Computed values

We ran r2SCAN shifted to the HSE06 gap on monoclinic La6Ga11TaO28 [C2] and found that its RI (589 nm, ⊥ bc plane) is 1.93, its refractive index n_b at 589 nm is 1.93 and its refractive index n in the crystallographic c direction at λ = 589 nm is 1.95.
We ran r2SCAN+U+rVV10 on orthorhombic K2MnBr2Cl2 [Immm] and found that its ΔE to next VB (same spin) is 0.07 eV.
We ran r2SCAN+rVV10 on monoclinic HfNbS4 [P2/m] and found that its intraband plasma frequency is 3.29 eV, its root-mean-square Fermi velocity is 4.81 ×10⁵ m/s, its ρλ is 22.6 ×10⁻¹⁶ Ω m², its minimum plasma frequency is 1.35 eV, its maximum plasma frequency is 4.23 eV and its best-axis ρλ is 14.4 ×10⁻¹⁶ Ω m².
We ran HSE06 with r2SCAN's spin-orbit shift on a SnS2/WSeTe van der Waals heterostructure (remark: unreliable, as it has next to no gap) and found that its theoretical band gap E_g of WSeTe is 1.493 eV and its theoretical band gap E_g of SnS2 is 2.457 eV.
When tetragonal YSc2Mg [I4/mmm] is calculated with r2SCAN meta-GGA, the average Bader volume per Y atom is 24.5 Å³, the average Bader volume per Sc atom is 23.9 Å³ and the average Bader volume per Mg atom is 29.2 Å³.
When orthorhombic Y2Ru3Ge5 [Ibam] is calculated with r2SCAN meta-GGA, the shear modulus μ is 76.5 GPa, the tensile modulus is 196 GPa, the Poisson's ratio (μ) is 0.28, the ρ_calc is 8.00 g/cm^3, the hydrostatic bulk modulus is 147 GPa and the Ranganathan–Ostoja-Starzewski anisotropy index is 0.14.
When orthorhombic KMnUS3 [Cmcm] is calculated with r2SCAN meta-GGA, the enthalpy of formation is -1.58 eV atom⁻¹.
When the point defect H_i in triclinic Ba4TiN4 [P-1] (assuming phase equilibrium with the bulk decomposition products) is calculated with r2SCAN with HSE06 band edges, the formation energy in the +1 charge state with the Fermi level at the valence band maximum is -0.56 eV, the formation energy in the 0 charge state with the Fermi level at the valence band maximum is 0.74 eV and the formation energy in the -1 charge state with the Fermi level at the valence band maximum is 1.54 eV.
We ran LAK on monoclinic Sn3Si3C4Ge2 [Cm] (-0.8% equibiaxial strain in (001)) and found that its DOS near E_F (about ±0.4 eV) is 0.102 states/eV per atom.
When tetragonal SrLuSb [I4/mmm] is calculated with MACE-MPA-0 (machine-learned potential), the lowest optical phonon frequency at Γ (imaginary shown as negative) is 53.90 cm-1.
We ran rMS-RPBEl on orthorhombic Hf2CN [Pmma] and found that its DOS near E_F (about ±0.2 eV) is 0.354 states/eV per atom.
When tetragonal MgGaAlO4 [P4122] is calculated with r2SCAN shifted to the HSE06 gap, the n_∞ is 1.74, the high-frequency dielectric constant ε_∞ is 3.04, the index of refraction n for 589 nm light is 1.76, the Δn(λ → ∞) is 0.001, the double refraction for 589 nm light is 0.001 and the Abbe value is 60.